Y3PdNiCuSi3 (P-6)
functional: DFT-r2SCAN
unit-cell volume: 158.9 Å³
number of atoms in the cell: 9

ZrFeCoGa (F-43m)
functional: DFT-r2SCAN
volume of the unit cell: 226.7 Å³
number of atoms in the cell: 16
volume per atom: 14.17 Å³

Pt2Ni3Cu5 (C2/m)
functional: PET-OMat-S (machine-learned potential)
unit cell volume: 245.8 Å³
number of atoms in the cell: 20
volume per atom: 12.29 Å³

mercury(II) cyanamide (R-3m)
functional: vdW-DF2
volume of the conventional unit cell (hexagonal axes): 188.5 Å³
number of atoms in the cell: 12

NbCrMn (Imma)
functional: DFT-r2SCAN
unit cell volume: 167.2 Å³
number of formula units Z: 4

titanium tantalum niobium nitride (TiTaNb2N4) (P3m1)
functional: PET-MAD-S 1.6 (machine-learned potential)
unit-cell volume: 82.89 Å³
number of atoms in the cell: 8

Ni-Ir-Pt-Al compound NiIrPt4Al8 (P2/m)
functional: DFT-r2SCAN
unit cell volume: 209.4 Å³
number of atoms in the cell: 14

Ga2Al5P4Bi3 (R3m)
functional: DFT-PBEsol
volume of the unit cell (hexagonal axes): 1040 Å³
number of formula units Z: 3

Ti-W-Pt-Al compound TiWPtAl3 (Amm2)
functional: DFT-PBEsol
volume of the conventional unit cell (Z = 2): 178.8 Å³

Na2Cu2TiTe4 (C2/m)
functional: BEEF-vdW
unit-cell volume: 457.3 Å³
number of atoms in the cell: 18

Ba2YCu4O8 (Cmmm)
functional: revPBE
unit cell volume: 427.8 Å³
number of atoms in the cell: 30

Zr-V-Co compound Zr3VCo2 (Fmm2)
functional: DFT-HSE06
cell volume (Z = 4): 403.0 Å³

Au-Fe compound Au3Fe (C2/m)
functional: EAM (force field)
unit cell volume: 124.0 Å³
number of atoms in the cell: 8
volume per atom: 15.49 Å³

hafnium dibromide (P63/mmc)
functional: HSE06+D3
volume of the unit cell (Z = 2): 138.0 Å³

lithium silver indium oxide (LiAg2In3O6) (C2/m)
functional: DFT-r2SCAN
unit-cell volume: 346.6 Å³
number of formula units Z: 2
volume per atom: 14.44 Å³

HgZnO2 (R-3m)
functional: DFT-HSE06
cell volume (hexagonal axes): 164.0 Å³
number of atoms in the cell: 12

tin bismuth selenide (SnBiSe3) (R-3)
functional: vdW-DF2
unit cell volume (hexagonal axes, Z = 6): 1005 Å³
volume per atom: 33.51 Å³

Gd4Cr4O11 (P1)
functional: r²SCAN+U
conventional cell volume (Z = 1): 223.8 Å³

K2CuNbS4 (Fddd)
functional: DFT-r2SCAN
unit cell volume (Z = 8): 1698 Å³

face-centered cubic rhodium metal
functional: DFT-PBEsol
cell volume (4 atoms): 53.75 Å³

scandium indium telluride (Sc2InTe) (R-3m)
functional: MACE-MPA-0 (machine-learned potential)
volume of the conventional unit cell (hexagonal axes): 299.2 Å³
number of formula units Z: 3

lanthanum thallium nitride (La3TlN) (Pm-3m)
functional: DFT-r2SCAN
volume of the unit cell (5 atoms): 135.3 Å³

tin platinum selenide (Sn2PtSe6) (P-3m1)
functional: PBE+D3(BJ)
volume of the unit cell (Z = 1): 210.8 Å³

In2AlN2As (P3m1)
functional: PET-OMat-S (machine-learned potential)
cell volume V: 215.8 Å³
number of atoms in the cell: 12